First-principles data

1. CuSnSi2O6 (space group R-3, #148): r2SCAN+rVV10 formation energy -2.11 eV per atom
2. TeSO5 (space group P-1, #2): G0W0@r2SCAN, before the exciton theoretical band gap by G0W0, before the exciton 5.84 eV